Calculated properties

monoclinic C6Nb3Ti2W (space group No. 12) by r²SCAN → formation energy -0.72 eV/atom